## CaNi4Sn12 in Im-3
DFT-r2SCAN results
volume-normalised absorption cross-section of a small spherical particle in water over 400–700 nm: 11 μm²/μm³
volume-normalised absorption cross-section of a small spherical particle in water over 700–1350 nm: 3.4 μm²/μm³

## Ca3Mg2Zn9 in Immm
DFT-r2SCAN results
Zn 3d electron count per atom (filled states): 10
band center ε_3d − E_F of occupied Zn states: -7.43 eV